First-principles data

Compound, Space group, Functional, Result
cubic perovskite lead metastannate, "Pm-3m, No. 221", r2SCAN meta-GGA, unit cell volume 67.23 Å³; number of formula units Z 1; volume per atom 13.45 Å³
K4ZnW3O12, "P-1, No. 2", r2SCAN meta-GGA, volume of the unit cell 707.2 Å³; number of formula units Z 2
BaAg2GeS4, I222, DFT (PBEsol), unit cell volume 365.3 Å³; number of atoms in the cell 16
AuBiTe2, P3m1, MACE-MPA-0 (machine-learned potential), volume of the conventional unit cell (Z = 1) 152.0 Å³
Fe2GaMoO6, R3, r²SCAN+U, "unit cell volume (hexagonal axes, Z = 3) 315.9 Å³"
SrMgZnGa2, "I-4m2, No. 119", MACE-MPA-0 (machine-learned potential), volume of the conventional unit cell 228.2 Å³; number of atoms in the cell 10
LuCu4Se2I3, "P3m1, No. 156", HSE06 hybrid DFT, conventional cell volume 259.0 Å³; number of formula units Z 1
manganese hexafluorotitanate (MnTiF6), "R-3, No. 148", r²SCAN+U, "unit cell volume (hexagonal axes, 24 atoms) 334.8 Å³"